DFT results

According to r²SCAN, the (20-21) surface of ZrN in P63/mmc has a surface energy of 2.17 J m-2. According to r²SCAN, the (211) surface of Mn3Co8Si5 in Pm-3m has a surface energy of 2.55 J m-2. At the r²SCAN level, the CsSc₂SbO₆ (0001) surface in R3̄ shows a surface energy of 0.27 J m-2. At the r²SCAN level, the Cr₃N₂ (202̄5) surface in R3̄c shows a surface energy of 1.77 J m-2.